Computed values

Calculations on Ag2Br8Pu in C2/m with r2SCAN+rVV10 yield an average electron effective mass of 12.00 m_e.
Experimentally, unstrained GeS2 (amorphous) has a refractive index of 2.2 (at 589 nm). Calculations on GeS2 in I-42d (+3% uniaxial strain along [001]) with HSE06+BSE yield an EB of the lowest-lying direct exciton of 0.575 eV, a first bright exciton energy EX of 3.283 eV and a refractive index at 589 nm including excitonic effects of 2.575.
Calculations on hole carriers in BiO4Y in I41/a with r2SCAN + SOC (remark: The undoped crystal's own electrons and holes change the coefficient by 10 μV/K or more up to 10¹⁸ per cm³ at 900 K, and the second set's often at heavier doping and lower temperature too. Those values hang on the gap, and on giving electrons and holes the same relaxation time. r2SCAN usually makes a gap too narrow. HSE06 gives these bands a gap of 2.52 eV) yield a Seebeck coefficient α for a doping density of 1e+18/cm³ at 600 K of 872 μV K⁻¹, a Seebeck coefficient α for a doping density of 1e+19/cm³ at 600 K of 674 μV K⁻¹, a Seebeck coefficient α for a doping density of 1e+20/cm³ at 600 K of 475 μV K⁻¹ and a Seebeck coefficient α for a doping density of 1e+21/cm³ at 600 K of 277 μV K⁻¹.
Calculations on Nb2O6Sr in C2/m (at 600 K) with r2SCAN yield an intragranular κ_lat along the a axis (grain size 100 nm) of 2.1 W/(m·K), a lattice thermal conductivity along the b axis within a single 100 nm grain of 3.9 W/(m·K) and a lattice contribution to the thermal conductivity along c within one grain of size 100 nm of 1.7 W/(m·K).
Calculations on CrO6TeTl in P-31c with r2SCAN shifted to the HSE06 gap yield a refractive index at 589 nm (E ⊥ c) of 2.39 and a n (E ∥ c, λ = 589 nm) of 2.26.
Calculations on full-Heusler AlMn2V with HSE06 yield an atomic volume of 15.2 Å^3/atom.
Calculations on H8Li6Mg in Fm-3m with r2SCAN yield an electron occupation of the 1s subshell per hydrogen atom of 1.6 and an occupied H 1s band center relative to the valence band maximum of -1.75 eV.
With HISS, we obtain for Ca4LaSe5(001) in I4/mmm (14.8 Å film) a D(E) averaged from about 0.2 eV below to about 0.2 eV above EF of 0.130 states/eV per atom.
With r2SCAN, we obtain for Bi4Nb5 in I4/m an elastic tensor component C11 of 109 GPa, an elastic tensor component C12 of 100 GPa, an elastic tensor component C13 of 49.4 GPa, an elastic tensor component C33 of 135 GPa, an elastic tensor component C44 of 64.8 GPa and an elastic tensor component C66 of 66.0 GPa.
With HSE06, we obtain for BaMnPr2S5(101) in I4/mcm (outermost layer half a plane of S, subsurface S and Pr, from the bulk band edges) (remark: 4f levels left out) a surface electron affinity of 3.89 eV.
Calculations on AuBaPtZn2 in I4mm with r2SCAN yield a formation enthalpy of -0.63 eV per atom.
Calculations on amorphous nickel-tungsten-boron (50 at.% Ni, 17 at.% W and 33 at.% B) with r2SCAN (remark: a learned potential made the glass) yield a mass density (ρ) of 10.8 g/cm^3.